Calculations on BaSr3O8 (Immm) with DFT-PBEsol yield a unit-cell volume of 342.5 Å³ and a number of atoms in the cell of 24.
With DFT-PBEsol, we obtain for FeCoNi2 (Pmm2) a unit cell volume (Z = 3) of 128.0 Å³ and a volume per atom of 10.66 Å³.
With DFT-r2SCAN, we obtain for YSc2InAlN5 (Imm2) a unit cell volume (Z = 2) of 235.7 Å³.
Calculations on Gd12Ga4O23 (Pm) with DFT-r2SCAN yield a unit cell volume (Z = 2) of 1110 Å³.
With r²SCAN+rVV10, we obtain for TiF6 (C2/m) a conventional cell volume of 173.3 Å³ and a number of atoms in the cell of 14.
Calculations on bct Sn (I4/mmm) with DFT-PBEsol yield a cell volume (2 atoms) of 52.42 Å³.
With DFT-r2SCAN, we obtain for Y2RhCu2 (C2/m) a unit cell volume (20 atoms) of 392.6 Å³ and a volume per atom of 19.63 Å³.
Calculations on orthorhombic PtGe with PET-MAD-S 1.6 (machine-learned potential) yield a unit cell volume (Z = 4) of 131.5 Å³.